Calculated properties

GGA-PBEsol run on K2Cu2MnCdS4 in P-4m2, 2 + 2 superlattice finished: calculated VBM–CBM gap = 0.3 eV
GGA-PBE run on Ce3Co5Ni in Imma finished: magnetic moment per atom = 0.0 μB/atom
TPSS run on SrCuGaP2 in I-4m2 finished: formation energy per atom = -0.6 eV atom⁻¹
r²SCAN run on hcp Sc finished: 300 K lattice-scattering resistivity in the basal plane = 84.45 uOhm cm, 300 K lattice-scattering resistivity along c = 35.02 uOhm cm, λ_ep = 0.631, electronic mean free path ℓ at 300 K = 1.877 nm [experiment: resistivity = 64.2 μΩ cm (α, hcp (A3), in the basal plane, 298 K), resistivity = 28.7 μΩ cm (α, hcp, along c, 298 K)]